DFT results

According to r²SCAN, LaSc₃Ag₄ (P4/mmm, #123) (remark: metallic, and in good metals electrons carry most of the heat) has a bulk over shear modulus of 3.18, a longitudinal sound speed of 4.02 km/s, a transverse sound speed of 1.89 km/s, a mean sound speed of 2.13 km/s, a Debye temperature of 226 K and a minimum lattice thermal conductivity of 0.55 W/(m K).
At the r2SCAN+U level, Sr₃CaMn₂FeO₁₀ (I4mm, #107) (remark: metallic, and in good metals electrons carry most of the heat) shows a bulk over shear modulus of 1.62, a longitudinal sound speed of 7.34 km/s, a transverse sound speed of 4.27 km/s, a mean sound speed of 4.74 km/s, a Debye temperature of 622 K and a minimum lattice thermal conductivity of 1.7 W/(m K).
At the r²SCAN level, Sc₅Pt₄Zn (P4/mmm, #123) (remark: metallic, and in good metals electrons carry most of the heat) shows a bulk over shear modulus of 2.68, a longitudinal sound speed of 4.45 km/s, a transverse sound speed of 2.22 km/s, a mean sound speed of 2.49 km/s, a Debye temperature of 284 K and a minimum lattice thermal conductivity of 0.73 W/(m K).
According to r²SCAN, SmZn₃ (Pnma, #62) (remark: metallic, and in good metals electrons carry most of the heat) has a bulk over shear modulus of 1.94, a longitudinal sound speed of 4.06 km/s, a transverse sound speed of 2.25 km/s, a mean sound speed of 2.50 km/s, a Debye temperature of 281 K and a minimum lattice thermal conductivity of 0.68 W/(m K).